Computed values

| Compound | Space group | Theory | Unit-cell volume [Å³] | Number of formula units Z |
|---|---|---|---|---|
| BaMgPb | #129 | r2SCAN+rVV10 | 201.2 | 2 |